DFT results

r²SCAN run on In3AlP3As (Amm2, orthorhombic) finished: cell volume V = 399.6 Å³, number of formula units Z = 2, volume per atom = 24.98 Å³
MACE-MPA-0 (machine-learned potential) run on Sn9Si (I-4) finished: unit cell volume = 673.6 Å³, number of formula units Z = 2, volume per atom = 33.68 Å³
r²SCAN run on ZnMn2O3 (P3m1, trigonal) finished: unit-cell volume = 150.1 Å³, number of atoms in the cell = 12, volume per atom = 12.51 Å³
PET-MAD-S 1.6 (machine-learned potential) run on KYTe2 (R-3m, rhombohedral) finished: unit cell volume (hexagonal axes) = 427.4 Å³, number of formula units Z = 3
AM05 run on CaPt2ZnSn (P4/nmm, tetragonal) finished: cell volume V = 197.4 Å³, number of atoms in the cell = 10
r²SCAN run on V3Cr3B8 (Pmm2, orthorhombic) finished: unit-cell volume = 114.5 Å³, number of atoms in the cell = 14
SCAN run on KSr2AsI2 (P-6m2) finished: cell volume V (Z = 1) = 228.9 Å³
r²SCAN+rVV10 run on AuV2S4 (Cm, monoclinic) finished: unit cell volume = 237.2 Å³, number of formula units Z = 2